{"compound": "Bi2Cu2O2TeSe", "space_group": "P4mm, #99", "method": "r2SCAN with spin–orbit coupling", "remark": "The undoped crystal's own electrons and holes change the coefficient by 10 μV/K or more up to 10²⁰ per cm³ at 300 K, up to 10²⁰ at 600 K and up to 10²¹ at 900 K, and the second set's often at heavier doping and lower temperature too. Those values, of which some even have their sign reversed, hang on the gap, and on giving electrons and holes the same relaxation time. r2SCAN can close a real gap. HSE06 gives these bands a gap of 0.24 eV", "300 K thermoelectric power (TEP) without doping [uV/K]": 19, "600 K thermoelectric power (TEP) without doping [uV/K]": 11, "900 K thermoelectric power (TEP) without doping [uV/K]": -15}
{"compound": "Ru3AlSi2", "space_group": "P4/mmm, #123", "system": "Mössbauer hyperfine parameters of 99Ru", "method": "r2SCAN", "mean isomer shift δ with respect to metallic ruthenium [mm/s]": -0.43}
{"compound": "Sm3GaO6", "space_group": "Cmc21, #36", "method": "r2SCAN", "remark": "4f levels left out", "ΔE_hull [meV/atom]": 0.0, "density [g/cm³]": 7.19}
{"compound": "Zr2Co3Ru", "space_group": "P63/mmc, #194", "method": "r2SCAN", "G [GPa]": 40.7, "elastic modulus (E) [GPa]": 113, "transverse contraction ratio": 0.39, "density [g/cm³]": 8.72, "inverse volume compressibility [GPa]": 167, "elastic anisotropy index Aᵁ": 0.20}